Calculated properties

pyrite-type PtP2 by an optimally tuned hybrid (PBE-based) -> tuned SR EXX fraction 15.3 %, position variance ⟨r²⟩ − ⟨r⟩² of the tuning Wannier function 2.96 Å²
monoclinic BiCdO2Cl (space group P2_1/m) by an optimally tuned hybrid (PBE-based) -> tuned SR EXX fraction 20.9 %, position variance ⟨r²⟩ − ⟨r⟩² of the tuning Wannier function 1.56 Å²